Computed values

r²SCAN+U predicts that the (1 0 0) surface of Bi<sub>4</sub>CoAl<sub>7</sub>O<sub>18</sub> in P2 (terminated by Bi over AlO<sub>4</sub>, from the bulk band edges) has a conduction band minimum below the vacuum level of 2.1 eV. HLE17 gives the (0 1 0) surface of ZnMoO<sub>4</sub> in P2<sub>1</sub>/c (10.2 Å film) a conduction band minimum below the vacuum level of 5.6 eV. DFT-r2SCAN gives the (1 1 0) surface of Ga<sub>7</sub>AlAs<sub>8</sub> in F-43m (terminated by Ga<sub>4</sub>As<sub>4</sub> over Ga<sub>3</sub>AlAs<sub>4</sub>, from the bulk band edges) a conduction band minimum below the vacuum level of 4.1 eV. DFT-HSE06 predicts that the (1 0 1) surface of L-Mg<sub>2</sub>NF (terminated by F over Mg, from the bulk band edges) has a conduction band minimum below the vacuum level of 0.7 eV. DFT-r2SCAN predicts that the (0 0 1) surface of K<sub>2</sub>CdPb in Cmcm (terminated by half a plane of Cd over K<sub>2</sub>Pb, from the bulk band edges) has a conduction band minimum below the vacuum level of 2.9 eV. HSEsol gives F substituting for O (next to 2 Mn and 1 Pd) in a sheet of MnPdO4 (1 in 24) (remark: not the ground state) a conduction band minimum below the vacuum level of 6.2 eV. r²SCAN+rVV10 predicts that the (0 0 1) surface of CdZn<sub>3</sub>Se<sub>4</sub> in Amm2 (terminated by half a plane of Zn over Se, from the bulk band edges) has a conduction band minimum below the vacuum level of 4.2 eV. r²SCAN+D3(BJ) gives a 2D form of In<sub>2</sub>S<sub>3</sub> in Cm (3 layers) (remark: doubtful) a conduction band minimum below the vacuum level of 5.3 eV.